Task: estimate the DFT-r2SCAN result for AsMn$_{3}$N (P$\bar{4}$m2, no. 115).
Answer: volume 13.8 Å³/atom